## PbCdOCl2 (P21/c, #14)
r²SCAN results
formation energy relative to the convex hull: 1 meV/atom
cohesive energy: 3.25 eV atom⁻¹
theoretical density: 5.88 g cm⁻³
E_form (SOC): -1.332 eV atom⁻¹

## Mg2SiO4 (P-3m1, #164), Zr_Mg (site 1 of 2), 1 out of 8
mBJ results
calculated maximum bandgap in the neighbourhood of the Fermi energy: 5.378 eV
calculated gap between the highest occupied and lowest unoccupied levels: 0.000 eV
experimental value: undoped Mg2SiO4 (forsterite, Pnma): band gap 8.7 eV (300 K, normal-incidence specular reflectance)